Calculated properties

[DFT (r2SCAN)] Sr3In2Sn9 [Immm]: volume-normalized absorption cross section of a small nanosphere in water (400–700 nm) = 11 μm²/μm³, volume-normalized absorption cross section of a small nanosphere in water (700–1350 nm) = 3.4 μm²/μm³
[r²SCAN+rVV10] Y4Bi3As [#65]: volume-normalized absorption cross section of a small nanosphere in water (400–700 nm) = 11 μm²/μm³, volume-normalized absorption cross section of a small nanosphere in water (700–1350 nm) = 4.6 μm²/μm³
[DFT (r2SCAN)] Ca8MgCu2 [#12]: volume-normalized absorption cross section of a small nanosphere in water (400–700 nm) = 60 μm²/μm³, volume-normalized absorption cross section of a small nanosphere in water (700–1350 nm) = 5.1 μm²/μm³
[DFT (r2SCAN)] La2Ru2In [#15]: volume-normalized absorption cross section of a small nanosphere in water (400–700 nm) = 13 μm²/μm³, volume-normalized absorption cross section of a small nanosphere in water (700–1350 nm) = 4.1 μm²/μm³